Computed values

Ba2Mn2Zn2As2Te3 (space group I-4m2) was studied in r2SCAN+rVV10, where its net magnetic moment μ equals 0.00 μ_B/atom.
cubic GaP (100) covered by cubic GaAs (100), lattice match 2 was studied in r2SCAN+rVV10 with HSE06 band edges (remark: this method missed its lab check), where its Ec(film) - Ec(substrate) equals -0.38 eV.
Within r2SCAN+rVV10, Sr2AgO3 (space group Cmcm) is found to have a V/N of 15.4 Å^3/atom.
Pd4Pt2Ga (space group P1) was studied in r²SCAN, where its E_f equals -0.29 eV per atom.
NaPuWO4(SO4) (space group I-4) was studied in r²SCAN, where its magnetization equals 0.38 T.
Within r²SCAN, IrPtIn2 (space group P4/mmm) is found to have an intraband plasma frequency of 6.25 eV, a root-mean-square Fermi velocity of 10.5 ×10⁵ m/s, a resistivity–mean free path product (ρλ) of 13.8 ×10⁻¹⁶ Ω m², a smallest principal plasma frequency of 5.52 eV, a largest principal value of ωp of 7.49 eV and a resistivity–mean free path product along the best axis of 10.6 ×10⁻¹⁶ Ω m².
Sr3Cu3(PO4)4 (space group P21/c) was studied in r2SCAN+U, where its calculated Eg equals 2.18 eV.
NaLiTcO4 (space group Cmcm) was studied in r²SCAN, where its calculated Eg (direct) equals 0.58 eV.
Within r2SCAN+rVV10, amorphous SiN:H (46 at.% Si, 40 at.% N and 14 at.% H, 2.864 g/cm3) (remark: a learned potential made the glass) is found to have an average BEC of H of -0.46 e, an average BEC of N of -2.78 e and an average BEC of Si of 2.54 e.
CsCl-type RhIn was studied in r²SCAN, where its real part of the dielectric function at 633 nm equals -0.33 and its absorptive part ε2 of the complex permittivity for 633 nm light equals 17.
NdMnSi (space group P4/nmm) was studied in r²SCAN, where its E_f equals -0.62 eV per atom.
Within PET-MAD-S 1.6 (machine-learned potential), Cd3Zn3SeTe5 (space group P3m1) (P = 1 GPa) is found to have a lowest q = 0 optical phonon frequency ν_opt (minus sign if imaginary) of 20.12 cm^-1.